DFT results

Al2Si2S3O3 [P1] was studied in SevenNet-l3i5 (machine-learned potential) (remark: doubtful: the cell and its end members may not have kept one structure), where its excess enthalpy over a mechanical mixture of P-31m AlSiO3 and P-31m AlSiS3 equals 86.40 meV atom⁻¹.